We ran DFT-PBEsol on Fe4CoRh in F-43m and found that its unit cell volume is 272.2 Å³, its number of atoms in the cell is 24 and its volume per atom is 11.34 Å³.
When Ca2 Sn1 Te3 in P3̄m1, No. 164 is calculated with DFT-r2SCAN, the volume of the unit cell (Z = 1) is 196.6 Å³.
When O3-NaScO₂ is calculated with DFT-PBE, the unit cell volume (hexagonal axes, 12 atoms) is 143.8 Å³.
When Ga2 Hg2 Pt2 Rh1 in I4/mmm, No. 139 is calculated with DFT-PBEsol, the volume of the unit cell (Z = 2) is 225.0 Å³ and the volume per atom is 16.07 Å³.
We ran PET-MAD-S 1.6 (machine-learned potential) on Mg1 N4 W1 Zn2 in I4̄2m, No. 121 and found that its volume of the conventional unit cell is 197.3 Å³ and its number of formula units Z is 2.
When Hg1 Se2 Te2 Zn3 in R3m, No. 160 is calculated with Stillinger-Weber (force field), the unit-cell volume (hexagonal axes) is 638.7 Å³, the number of formula units Z is 3 and the volume per atom is 26.61 Å³.
We ran r²SCAN+rVV10 on C₁₄H₁₅NO₅ in P1, No. 1 and found that its volume of the conventional unit cell (35 atoms) is 298.5 Å³.
When Al1 Bi1 O3 in I4/mcm, No. 140 is calculated with DFT-PBE, the unit-cell volume (Z = 4) is 220.3 Å³ and the volume per atom is 11.02 Å³.